Computed values

Task: estimate the r2SCAN meta-GGA result for RbBe₂F₅ [R32].
Answer: mass density 2.76 g/cm^3 and decomposition energy ΔEd (compound minus competing phases) 8 meV per atom

Q: What does r2SCAN meta-GGA give for SrPdPtH3 [I4mm]?
A: The mass density is 9.14 g/cm^3, the cohesive energy is 3.54 eV per atom and the electronic DOS g(EF) is 0.177 per eV per atom.